Computed values

| Compound | Symmetry | Functional | Result |
|---|---|---|---|
| Ni3AuAg2 | P-3m1 | MACE-MPA-0 (machine-learned potential) | unit cell volume (Z = 1) 86.89 Å³ |
| Mo3N2 | R3m | GGA-PBE | conventional cell volume (hexagonal axes, Z = 3) 169.8 Å³ |
| HfO<sub>3</sub>Zn | R-3 | LDA | cell volume V (hexagonal axes, 30 atoms) 330.9 Å³ |
| C<sub>5</sub>GeSn<sub>2</sub> | Amm2 | PET-MAD-S 1.6 (machine-learned potential) | volume of the unit cell (16 atoms) 197.2 Å³ |